Computed values

When BaLaRuIn₂ (P4/mmm, tetragonal) is calculated with r²SCAN, the calculated band gap is 0.00 eV.